First-principles data

According to r²SCAN, the rubidium gallium tin fluoride RbGaSn2F8 [P-1, triclinic] has a band gap Eg neglecting spin-orbit coupling (r2SCAN) of 3.70 eV.
At the r²SCAN level, Ba2ZnHfSe5 [Cmc21] shows a band gap Eg neglecting spin-orbit coupling (r2SCAN) of 1.01 eV.